Calculated properties

Formula  Space group  Case  Method  Remark  Result
CsAs$_2$Se$_3$  Pnma  Br$_\text{Se}$ defect, site 4c at 0.09 0.25 0.59  r2SCAN+rVV10 with HSE06 band edges  -  charge-state transition level (+/0) referenced to the VBM 1.16 eV; charge-state transition level (+/0) under the CBM 0.92 eV; charge-state transition level (0/-) referenced to the VBM 1.31 eV; charge-state transition level (0/-) under the CBM 0.77 eV
amorphous HfO2  -  Mn on Hf's site, mean over sites  HSE06  this method failed its lab check; a learned potential made the glass  charge-state transition level (+/0) referenced to the VBM 1.23 eV; charge-state transition level (+/0) under the CBM 4.39 eV; charge-state transition level (0/-) referenced to the VBM 1.68 eV; charge-state transition level (0/-) under the CBM 3.93 eV; charge-state transition level (-/2-) referenced to the VBM 2.83 eV; charge-state transition level (-/2-) under the CBM 2.78 eV
K$_3$Cd$_2$SbO$_6$  C2/m  V$_\text{O}$ defect, site 4i at 0.27 0 0.69  r2SCAN with HSE06 band edges  further charges may be stable  charge-state transition level (2+/+) referenced to the VBM 1.91 eV; charge-state transition level (2+/+) under the CBM 1.42 eV; charge-state transition level (+/0) referenced to the VBM 2.22 eV; charge-state transition level (+/0) under the CBM 1.11 eV
tetragonal zircon bismuth vanadate  -  vanadium self-interstitial  r2SCAN with HSE06 band edges  further charges may be stable  charge-state transition level (2+/+) referenced to the VBM 3.21 eV
Be$_2$SnGeAs$_4$  I-4  C$_\text{As}$ defect  HSE06  -  charge-state transition level (0/-) referenced to the VBM 0.03 eV; charge-state transition level (0/-) under the CBM 1.28 eV
palladium iodate  Pbca  Cl$_\text{O}$ defect, site 8c at 0.12 0.68 0.61  DD-RSH-CAM  -  charge-state transition level (+/0) referenced to the VBM 2.56 eV; charge-state transition level (+/0) under the CBM 1.74 eV; charge-state transition level (0/-) referenced to the VBM 2.76 eV; charge-state transition level (0/-) under the CBM 1.54 eV
chalcopyrite zinc tin nitride  -  Gd$_\text{Zn}$ defect  HSE06  4f levels left out  charge-state transition level (+/0) referenced to the VBM 1.17 eV; charge-state transition level (+/0) under the CBM 0.00 eV
MgZn$_7$O$_8$  P3m1  Mg$_\text{i}$ defect  r2SCAN with HSE06 band edges  further charges may be stable  charge-state transition level (2+/+) referenced to the VBM 2.64 eV; charge-state transition level (2+/+) under the CBM 0.18 eV; charge-state transition level (+/0) referenced to the VBM 2.77 eV; charge-state transition level (+/0) under the CBM 0.04 eV